Computed values

HSE06 gives a vacancy on the O sublattice in wurtzite BeO (remark: some electrons of v_O(-4) may be the host's own; v_O(-4) has rearranged away from the named sites; v_O(-4) may not be converged; the host may rearrange around v_O(-4); shallow levels aren't counted) a lower limit of the stable charge-state range of -4 e.